{"formula": "C40 NbSi2", "measured": "Debye temperature 608 K (calorimetric, low-temperature specific heat)", "xc": "DFT (r2SCAN)", "high-frequency edge of the phonon DOS [1/cm]": 408, "⟨ω_ph⟩ [1/cm]": 272, "θ_D (from mean phonon frequency) [K]": 522, "largest gap in the vibrational density of states (VDOS) [1/cm]": 0, "zero-point energy (ZPE) [meV atom⁻¹]": 50.6, "c_v at 298 K [J/g·K]": 0.432}
{"formula": "AlTl2F5", "sg": "No. 63", "xc": "DFT (r2SCAN)", "remark": "has imaginary modes", "high-frequency edge of the phonon DOS [1/cm]": 653, "zone-center wavenumber ν_LO of the highest longitudinal mode [1/cm]": 652}
{"formula": "LaCuO3", "sg": "Pbcm", "xc": "DFT (r2SCAN)", "high-frequency edge of the phonon DOS [1/cm]": 680, "zone-center wavenumber ν_LO of the highest longitudinal mode [1/cm]": 680, "⟨ω_ph⟩ [1/cm]": 329, "θ_D (from mean phonon frequency) [K]": 632, "largest gap in the vibrational density of states (VDOS) [1/cm]": 0, "zero-point energy (ZPE) [meV atom⁻¹]": 61.2}
{"formula": "AgSc(SO4)2", "sg": "C2/m", "xc": "DFT (r2SCAN)", "high-frequency edge of the phonon DOS [1/cm]": 1281, "zone-center wavenumber ν_LO of the highest longitudinal mode [1/cm]": 1281, "⟨ω_ph⟩ [1/cm]": 478, "θ_D (from mean phonon frequency) [K]": 917, "largest gap in the vibrational density of states (VDOS) [1/cm]": 328, "zero-point energy (ZPE) [meV atom⁻¹]": 88.9}